Simulation summary

tetragonal Ba₃ZrRuO₇ (#107) was studied in r2SCAN meta-GGA, where its magnetic moment per formula unit equals 0.00 μB.